Computed values

[r2SCAN] Rh7Zn in Fm-3m: electric field gradient Vzz at Zn = 0.00 ×10²¹ V/m²
[r²SCAN+rVV10] K2HfTeSe2 in Cmcm: electric field gradient Vzz at K = 1.25 ×10²¹ V/m², K quadrupolar asymmetry parameter ηQ = 0.94, K quadrupolar coupling constant CQ (absolute value) = 1.83 MHz, highest NQR transition frequency for K = 1.04 MHz, electric field gradient Vzz at Hf = 14.1 ×10²¹ V/m², Hf quadrupolar asymmetry parameter ηQ = 0.54
[r2SCAN] Ta2Au in Fmmm: electric field gradient Vzz at Ta = -5.57 ×10²¹ V/m², Ta quadrupolar coupling constant CQ (absolute value) = 427 MHz, highest NQR transition frequency for Ta = 91.0 MHz
[r2SCAN] CaTiPd2 in P4/mmm: electric field gradient Vzz at Ca = -3.98 ×10²¹ V/m², Ca quadrupolar asymmetry parameter ηQ = 0.00, Ca quadrupolar coupling constant CQ (absolute value) = 3.92 MHz, highest NQR transition frequency for Ca = 0.841 MHz, electric field gradient Vzz at Ti = 1.82 ×10²¹ V/m², Ti quadrupolar asymmetry parameter ηQ = 0.00
[r²SCAN+rVV10] double perovskite Cs2NaYCl6: electric field gradient Vzz at Cs = 0.00 ×10²¹ V/m², electric field gradient Vzz at Na = 0.00 ×10²¹ V/m², electric field gradient Vzz at Y = 0.00 ×10²¹ V/m², electric field gradient Vzz at Cl = 3.24 ×10²¹ V/m², Cl quadrupolar asymmetry parameter ηQ = 0.00, Cl quadrupolar coupling constant CQ (absolute value) = 6.39 MHz
[r²SCAN+U] Na2ZnFe(PO4)2 in P2_1/c: electric field gradient Vzz at Na = -0.99 ×10²¹ V/m², Na quadrupolar asymmetry parameter ηQ = 0.92, Na quadrupolar coupling constant CQ (absolute value) = 2.49 MHz, highest NQR transition frequency for Na = 1.41 MHz, electric field gradient Vzz at Zn = -8.48 ×10²¹ V/m², Zn quadrupolar asymmetry parameter ηQ = 0.91
[r²SCAN+rVV10] La4SbAsSe2 in P2/m: electric field gradient Vzz at Sb = 1.59 ×10²¹ V/m², Sb quadrupolar asymmetry parameter ηQ = 0.30, Sb quadrupolar coupling constant CQ (absolute value) = 20.8 MHz, highest NQR transition frequency for Sb = 6.14 MHz, electric field gradient Vzz at As = 1.13 ×10²¹ V/m², As quadrupolar asymmetry parameter ηQ = 0.07
[r²SCAN+U] MnIn2GeO6 in R3: electric field gradient Vzz at Mn = 3.13 ×10²¹ V/m², Mn quadrupolar asymmetry parameter ηQ = 0.00, Mn quadrupolar coupling constant CQ (absolute value) = 25.0 MHz, highest NQR transition frequency for Mn = 7.50 MHz, electric field gradient Vzz at Ge = 0.85 ×10²¹ V/m², Ge quadrupolar asymmetry parameter ηQ = 0.00
[r2SCAN] Fe2RhAu in P4/mmm: electric field gradient Vzz at Fe = -3.37 ×10²¹ V/m², Fe quadrupolar asymmetry parameter ηQ = 0.66, Rh quadrupolar asymmetry parameter ηQ = 0.00
[r2SCAN] TlCeF5 in Immm: electric field gradient Vzz at Tl = 7.06 ×10²¹ V/m², Tl quadrupolar asymmetry parameter ηQ = 0.49, electric field gradient Vzz at Ce = 14.5 ×10²¹ V/m², Ce quadrupolar asymmetry parameter ηQ = 0.26
[r²SCAN+rVV10] KZnPuSe3 in Cmcm: electric field gradient Vzz at K = -0.26 ×10²¹ V/m², K quadrupolar asymmetry parameter ηQ = 0.47, K quadrupolar coupling constant CQ (absolute value) = 0.374 MHz, highest NQR transition frequency for K = 0.194 MHz, electric field gradient Vzz at Zn = -3.97 ×10²¹ V/m², Zn quadrupolar asymmetry parameter ηQ = 0.29
[r2SCAN] HfZrCuGe4 in Cmcm: electric field gradient Vzz at Hf = -1.93 ×10²¹ V/m², Hf quadrupolar asymmetry parameter ηQ = 0.11, Hf quadrupolar coupling constant CQ (absolute value) = 157 MHz, highest NQR transition frequency for Hf = 33.7 MHz, electric field gradient Vzz at Zr = -0.20 ×10²¹ V/m², Zr quadrupolar asymmetry parameter ηQ = 0.76
[r2SCAN] Sc2RuAu in P4/mmm: electric field gradient Vzz at Sc = 1.33 ×10²¹ V/m², Sc quadrupolar asymmetry parameter ηQ = 0.56, Sc quadrupolar coupling constant CQ (absolute value) = 7.10 MHz, highest NQR transition frequency for Sc = 1.47 MHz, electric field gradient Vzz at Ru = -7.55 ×10²¹ V/m², Ru quadrupolar asymmetry parameter ηQ = 0.00
[r2SCAN] Ti2Pt3Cu2 in C2/m: electric field gradient Vzz at Ti = 2.46 ×10²¹ V/m², Ti quadrupolar asymmetry parameter ηQ = 0.02, Ti quadrupolar coupling constant CQ (absolute value) = 14.7 MHz, highest NQR transition frequency for Ti = 3.15 MHz, electric field gradient Vzz at Cu = -2.57 ×10²¹ V/m², Cu quadrupolar asymmetry parameter ηQ = 0.48
[r2SCAN] Li4Ca3Si2N6 in C2/m: electric field gradient Vzz at Li = 0.23 ×10²¹ V/m², Li quadrupolar asymmetry parameter ηQ = 0.39, Li quadrupolar coupling constant CQ (absolute value) = 0.223 MHz, highest NQR transition frequency for Li = 0.114 MHz, electric field gradient Vzz at Si = -3.78 ×10²¹ V/m², Si quadrupolar asymmetry parameter ηQ = 0.99
[r2SCAN] CoNi6Al in P4/mmm: electric field gradient Vzz at Co = -4.49 ×10²¹ V/m², Co quadrupolar asymmetry parameter ηQ = 0.00, Co quadrupolar coupling constant CQ (absolute value) = 45.5 MHz, highest NQR transition frequency for Co = 9.76 MHz, electric field gradient Vzz at Al = -0.09 ×10²¹ V/m², Al quadrupolar asymmetry parameter ηQ = 0.00
[r2SCAN] cubic RbMgF3: electric field gradient Vzz at Rb = 0.00 ×10²¹ V/m², electric field gradient Vzz at Mg = 0.00 ×10²¹ V/m², electric field gradient Vzz at F = 5.51 ×10²¹ V/m², F quadrupolar asymmetry parameter ηQ = 0.00
[r2SCAN] MnPtAl in P6_3/mmc: electric field gradient Vzz at Mn = -1.79 ×10²¹ V/m², Mn quadrupolar asymmetry parameter ηQ = 0.00, Mn quadrupolar coupling constant CQ (absolute value) = 14.3 MHz, highest NQR transition frequency for Mn = 4.29 MHz, electric field gradient Vzz at Al = 3.14 ×10²¹ V/m², Al quadrupolar asymmetry parameter ηQ = 0.00
[r2SCAN] Ca4RhAg in P4/mmm: electric field gradient Vzz at Ca = -0.88 ×10²¹ V/m², Ca quadrupolar asymmetry parameter ηQ = 0.72, Ca quadrupolar coupling constant CQ (absolute value) = 0.868 MHz, highest NQR transition frequency for Ca = 0.176 MHz, electric field gradient Vzz at Rh = -0.65 ×10²¹ V/m², Rh quadrupolar asymmetry parameter ηQ = 0.00
[r2SCAN] Ca3Zn4Al2 in C2/m: electric field gradient Vzz at Al = 2.55 ×10²¹ V/m², Al quadrupolar asymmetry parameter ηQ = 0.66, Al quadrupolar coupling constant CQ (absolute value) = 9.04 MHz, highest NQR transition frequency for Al = 2.53 MHz
[r2SCAN] BaMgZn2Ge2 in P-3m1: electric field gradient Vzz at Ba = -3.36 ×10²¹ V/m², Ba quadrupolar asymmetry parameter ηQ = 0.00, Ba quadrupolar coupling constant CQ (absolute value) = 19.2 MHz, highest NQR transition frequency for Ba = 9.58 MHz, electric field gradient Vzz at Mg = 0.12 ×10²¹ V/m², Mg quadrupolar asymmetry parameter ηQ = 0.00
[r²SCAN+rVV10] ordered In0.5Al0.5Se in P-1: electric field gradient Vzz at In = 3.99 ×10²¹ V/m², In quadrupolar asymmetry parameter ηQ = 0.87, In quadrupolar coupling constant CQ (absolute value) = 74.5 MHz, highest NQR transition frequency for In = 11.6 MHz, electric field gradient Vzz at Al = 0.62 ×10²¹ V/m², Al quadrupolar asymmetry parameter ηQ = 0.94
[r2SCAN] NaP5 in Pnma: electric field gradient Vzz at Na = -0.73 ×10²¹ V/m², Na quadrupolar asymmetry parameter ηQ = 0.22, Na quadrupolar coupling constant CQ (absolute value) = 1.84 MHz, highest NQR transition frequency for Na = 0.928 MHz
[r²SCAN+rVV10] W2MoSe4S2 in P3m1: electric field gradient Vzz at Mo = -6.24 ×10²¹ V/m², Mo quadrupolar asymmetry parameter ηQ = 0.00, Mo quadrupolar coupling constant CQ (absolute value) = 3.32 MHz, highest NQR transition frequency for Mo = 0.996 MHz